First-principles data

Compound; Space group; Case; Functional; Remark; Result
NpPt3; P63/mmc; -; r2SCAN; -; density of electronic states at εF 0.33 per eV per atom
C6H8Cl2N4O8; P2_1/c, #14; -; r²SCAN+rVV10 shifted to the HSE06 gap; -; "RI at 589 nm (vibration direction 48° from a) 1.56; nb(589 nm) 1.79; principal index of refraction at λ = 589 nm with vibration direction 23° from c 1.84"
HfRuPtAl; I-4m2; 99Ru Mössbauer spectrum; r2SCAN; -; "δ(Ru) relative to metallic Ru -0.36 mm/s; eQV_zz(Ru) 0.15 mm/s; principal EFG component Vzz at the Ru site 1.87 ×10²¹ V/m²; EFG asymmetry parameter η at the Ru site 0.00"
Zr4AsTe5; C2/m, #12; -; r²SCAN+rVV10; -; "Te 5s orbital occupancy per atom 1.8; normalized first moment of the occupied Te 5s projected density of states about EF -11.36 eV; Te 5p orbital occupancy per atom 4.4; normalized first moment of the occupied Te 5p projected density of states about EF -2.97 eV"
ZrSeHI; -; freestanding sheet, 2L, parallel, top-layer Se over bottom-layer Zr; HSEsol; doubtful; EA 2.4 eV
WMoTe4 (tungsten molybdenum telluride); P-6m2, #187; -; r²SCAN+rVV10; -; "E_hull 15 meV per atom; cohesive energy per atom 4.26 eV atom⁻¹; density 8.52 g/cm³; ΔHf (incl. SOC) -0.176 eV atom⁻¹"
Nd2HgO4 (neodymium mercury oxide); C2/m, #12; -; r2SCAN; -; maximum polar-mode LO frequency ωLO 712 cm-1
MgCu2SiSe4; Pmn2_1, #31; Ni dopant on a Cu site (Ni_{Cu}), site fraction 1/8; r2SCAN; -; substitutional energy 0.5 eV
Na3VS3Se; R3m; -; r2SCAN; -; conduction-band effective mass 3.06 m_0
TlSr2NbO6 (thallium strontium niobium oxide); P2_1/c, #14; -; r2SCAN; without LO-TO splitting; highest optical phonon frequency at Γ 749 cm-1
CaZn2SeO6; R3, #146; -; r²SCAN+D3(BJ); -; "lowest zone-centre optic mode frequency (negative when imaginary) 106.9 cm-1; mean high-frequency relative permittivity 3.960; isotropically averaged refractive index n(λ → ∞) 1.990; double refraction (ne − no) -0.043"
Mg-Ag-Zn compound MgAg2Zn; P4/mmm, #123; -; r2SCAN; -; density of electronic states at εF 0.26 per eV per atom